orthorhombic Ir$_{5}$Cr (#65); r²SCAN; ΔE$_{f}$: -0.15 eV per atom
orthorhombic Zn$_{4}$Pt$_{4}$Sr$_{3}$ (#71), point defect V$_{\mathrm{Zn}}^{0}$ (3-fold site), relative to the pure elements, supercell of 33 atoms; HSE (remark: doubtful: it includes the strain energy of another functional's geometry); E$_{form}$: 1.30 eV
hexagonal MnNbB$_{4}$ (#191); r²SCAN; DOS at the Fermi level: 0.28 per eV per atom
orthorhombic SrHN(010) surface (#62), thickness t = 3.9 Å; HSE12; surface ionization potential (IP): 3.81 eV
Na5Nd4Ge4O16F (I-4); r²SCAN (remark: signs depend on the cell's orientation); SHG tensor component d$_{31}$: -0.32 pm/V; SHG tensor component d$_{14}$: 0.03 pm/V
monoclinic Os$_{2}$Ac$_{3}$O$_{10}$ (#12); r²SCAN; Ac 6d orbital occupancy per atom: 1.0; barycentre of the filled part of the Ac 6d band referenced to the Fermi energy: -3.99 eV; Ac 5f orbital occupancy per atom: 0.4; barycentre of the filled part of the Ac 5f band referenced to the Fermi energy: -3.46 eV; Os 5d orbital occupancy per atom: 5.2; barycentre of the filled part of the Os 5d band referenced to the Fermi energy: -5.32 eV
niccolite (nickel monoarsenide), (11$\bar{2}$4) facet, non-spin-polarized; GGA-PBEsol; surface energy σ: 1.13 J/m^2
tetragonal ordered Sn$_{0.5}$Ge$_{0.5}$O$_{2}$ (#109), point defect Sn$_{\mathrm{Ge}}$, under the most favorable growth conditions for the defect; r2SCAN with HSE06 band edges; formation energy E$_{f}$ of the defect with charge 0 for a Fermi level at the top of the valence band: 0.05 eV